## cubic AlSb (space group #216)
HSEsol results
calculated Eg: 1.68 eV
lab value: band gap 1.58 eV (sphalerite, 300 K, indirect)